We ran r²SCAN+rVV10 with HSE06 band edges on an O vacancy in C7H7LiO4 (space group P21/c) (4e site (0.24, 0.05, 0.25), in equilibrium with the decomposition products of the host) and found that its formation energy (EF = Eg/2) is -0.04 eV.

We ran DFT-PBEsol on Ti3PN (space group Cmcm) and found that its volume is 12 Å³/atom.

We ran r²SCAN with HSE06 band edges on Sn on As's site in BeAs2 (space group C2/c) (site 8f at 0.24 0.31 0.25) and found that its acceptor level (0/-) above Ev is 0.03 eV and its acceptor level (0/-) below Ec is 0.98 eV.

We ran r²SCAN with HSE06 band edges on a Cu-on-Cd antisite defect in wurtz-stannite CdCu2S4Si (under the most favorable growth conditions for the defect) and found that its ΔEf(q = 0) with the Fermi energy at the VBM is 0.94 eV and its ΔEf(q = -1) with the Fermi energy at the VBM is 1.07 eV.

We ran r²SCAN+D3(BJ)-ATM+SOC on Cu substituting for Zn in Nb4ZnSnC2 (space group P-6m2) (1 in 4) and found that its density of states N(E) averaged over approximately EF ± 0.4 eV is 0.482 states/eV per atom.

When F-43m GaP(110) on Fm-3m CeO2(110) is calculated with r²SCAN+rVV10 with HSE06 band edges, the valence band discontinuity ΔEv (positive if higher in GaP) is 2.58 eV and the conduction band discontinuity ΔEc (positive if higher in GaP) is 1.32 eV.

When CaGe2Mn2 (space group I4/mmm) is calculated with DFT-r2SCAN, the Re εr at 633 nm wavelength is 17 and the dielectric loss factor ε″ at 633 nm wavelength is 18.

We ran r²SCAN+rVV10 with HSE06 band edges on a Zn vacancy in Cd3Te4Zn (space group P-43m) (under the most favorable growth conditions for the defect) (remark: further charges may be stable) and found that its formation energy (EF = Eg/2) is 0.90 eV.

We ran r²SCAN with HSE06 band edges on a F substitutional on Se in As4CdGa4Se (space group R3m) (under the most favorable growth conditions for the defect) (remark: further charges may be stable) and found that its formation energy (EF = Eg/2) is 0.51 eV.

When C10H8CuN2O6PV (space group P-1) is calculated with r²SCAN+rVV10, the asymptotic Curie temperature is -11 K.

When the (103) face of Mg3S2Se (space group Immm) (terminated by Mg3S2Se over Mg3S2Se, from the bulk band edges) is calculated with DFT-HSE06, the surface electron affinity is 2.4 eV.

When AgBa3Nb2O9 (space group C2/m) is calculated with r²SCAN and HSE06, the ε_inf is 5.01, the ε0 − ε∞ is 61.1, the index of refraction (n) is 2.24, the optical birefringence is 0.234, the sub-gap reflectivity R is 0.146 and the electronic part of the polarisability (αel) is 29.8 Å³ per formula unit.

We ran r²SCAN+rVV10 on PbSn2Cl6 (space group P21/c) and found that its volume is 27 Å³/atom.

When Bi2La4Sn (space group I-42d) is calculated with r²SCAN+rVV10, the saturation magnetization is 0.088 T and the degree of spin polarisation at the Fermi energy is 51 %.

We ran DFT-r2SCAN on CdO2Zn (space group R3m) and found that its D_calc is 6.272 g/cm^3, its nearest-neighbor distance averaged over all atoms is 2.036 Å, its cell parameter a is 3.362 Å, its c lattice constant is 34.04 Å and its avg. NN distance at the O site (4 neighbors) is 2.088 Å.

We ran DFT-r2SCAN on Ba2O8Zr3 (space group C2/m) and found that its elastic stiffness constant C44 is 51.5 GPa, its elastic stiffness constant C55 is 51.2 GPa, its elastic stiffness constant C66 is 19.8 GPa, its elastic stiffness constant C15 is -2.3 GPa, its elastic stiffness constant C25 is -2.6 GPa and its elastic stiffness constant C35 is -19.0 GPa.